DFT results

With r2SCAN+rVV10, we obtain for a Fm-3m Pt (100)/Fm-3m Ir (100) stack, coincidence cell 3 an interfacial work of separation of 5.96 J/m², a closest atomic contact across the interface of 2.74 angstrom and a contact potential difference of 0.154 eV.

With r2SCAN+rVV10, we obtain for a P4/mmm TaRu (111)/P-3m1 AgScSe$_{2}$ (10-10) stack (remark: this method failed a lab check: work of separation) an interfacial work of separation of 2.55 J/m².

Calculations on Rh (001) on an In$_{2}$O$_{3}$ (0001) (corundum type) substrate with r2SCAN+rVV10 (remark: this method failed a lab check: a work of adhesion's change between two substrates) yield an interfacial work of separation of 1.59 J/m², a W$_{ad}$ (capped at 2γ_metal) of 1.59 J/m² and a wetting angle of 119 °.

Calculations on a Pm-3n V$_{3}$Si (100)/P6$_{3}$/mmc Ru (0001) stack, coincidence cell 2 with r2SCAN+rVV10 yield an interfacial work of separation of 5.30 J/m², a closest atomic contact across the interface of 2.44 angstrom and a contact potential difference of -0.842 eV.